Computed values

## In₅SbTe₉ (P31m)
r²SCAN+D3(BJ) results
volume of the unit cell (15 atoms): 481.8 Å³

## LiAg₃O₂ (Ibam)
r2SCAN results
volume of the unit cell (Z = 4): 335.3 Å³
volume per atom: 13.97 Å³

## Mn₃Ru (I4/mmm)
r2SCAN results
volume of the unit cell (16 atoms): 222.4 Å³
volume per atom: 13.90 Å³

## Cu2ZnGeS3Te (Cm)
HSE06 results
volume of the unit cell (16 atoms): 333.1 Å³

## AgFeO(SeO₃) (Pbca)
r²SCAN+U+rVV10 results
volume of the unit cell (Z = 8): 712.9 Å³

## HfUN₂ (P4/mmm)
PBEsol results
volume of the unit cell: 50.45 Å³
number of formula units Z: 1
volume per atom: 12.61 Å³

## Hf₄Si₃Ge (Pm)
r2SCAN results
volume of the unit cell: 137.7 Å³
number of atoms in the cell: 8
volume per atom: 17.22 Å³

## Sr₂AsBr (R-3m)
PET-MAD-S 1.6 (machine-learned potential) results
volume of the unit cell (hexagonal axes, Z = 3): 396.4 Å³

## MnCoPd₃Pt₃ (Pmm2)
PBE results
volume of the unit cell (Z = 1): 118.6 Å³

## Rh₂Ga₂Ge (C2/m)
PBEsol results
volume of the unit cell: 154.8 Å³
number of atoms in the cell: 10
volume per atom: 15.48 Å³

## Ni2Cu (Immm)
r²SCAN-L results
volume of the unit cell: 66.04 Å³
number of formula units Z: 2

## Sr₄Re₇O₂₈Cl (P2)
r2SCAN results
volume of the unit cell: 872.4 Å³
number of atoms in the cell: 40

## Tc₂FeP₄ (C2/m)
PBEsol results
volume of the unit cell: 184.7 Å³
number of formula units Z: 2

## VCrGe2 (Amm2)
r2SCAN results
volume of the unit cell (Z = 6): 390.2 Å³
volume per atom: 16.26 Å³

## Na₂LiGaF₆ (Fm-3m)
PBEsol results
volume of the unit cell: 456.2 Å³
number of formula units Z: 4
volume per atom: 11.40 Å³

## HfPdCuIn (F-43m)
PBEsol results
volume of the unit cell: 264.5 Å³
number of formula units Z: 4

## LiCrVO₃ (C2/m)
r²SCAN+U results
volume of the unit cell: 218.2 Å³
number of atoms in the cell: 24

## Ba₃Zr₂O₅(O₂)₂ (Cmc2₁)
r²SCAN+rVV10 results
volume of the unit cell (56 atoms): 848.4 Å³

## Zr₂Au (I4/mmm)
PET-MAD-S 1.6 (machine-learned potential) results
remark: doubtful: it relaxed to a cell whose proportions differ from the given one's by over 8%
volume of the unit cell (6 atoms): 126.4 Å³

## VNbCSi (R3m)
PBEsol results
volume of the unit cell (hexagonal axes, Z = 3): 151.8 Å³
volume per atom: 12.65 Å³

## ThScAu₂InSn (I-4)
r2SCAN results
volume of the unit cell: 602.9 Å³
number of atoms in the cell: 24

## BaRhTeO₆ (P312)
MACE-MPA-0 (machine-learned potential) results
volume of the unit cell (Z = 1): 143.7 Å³

## KZn₄Bi₃ (R-3m)
PET-OMat-S (machine-learned potential) results
volume of the unit cell (hexagonal axes): 721.2 Å³
number of formula units Z: 3

## SnHg₃S₄ (Pmm2)
PBEsol results
volume of the unit cell: 217.7 Å³
number of formula units Z: 1

## TiGe₂S₂O₄ (P1)
PBE+U results
volume of the unit cell: 164.1 Å³
number of atoms in the cell: 9

## Cs2AlHF4 (Pnma)
r2SCAN results
volume of the unit cell: 562.2 Å³
number of formula units Z: 4

## cubic double perovskite Ba₂ZnWO₆
WC results
volume of the unit cell: 530.8 Å³
number of atoms in the cell: 40

## PdNiSi₂ (Pmn2₁)
PBEsol results
volume of the unit cell (Z = 2): 106.1 Å³
volume per atom: 13.26 Å³

## BaZnSb₂ (I4/mmm)
PBEsol results
volume of the unit cell (Z = 4): 462.5 Å³

## MgLu2HfO6 (R-3)
PET-OMAD-S+D3(BJ) (machine-learned potential) results
volume of the unit cell (hexagonal axes, Z = 3): 370.1 Å³
volume per atom: 12.34 Å³

## Ta₄Ga₂CN (P-3m1)
PET-OMat-S (machine-learned potential) results
volume of the unit cell (Z = 1): 114.7 Å³

## Cd5ZnO6 (C2/m)
r2SCAN results
volume of the unit cell: 299.5 Å³
number of formula units Z: 2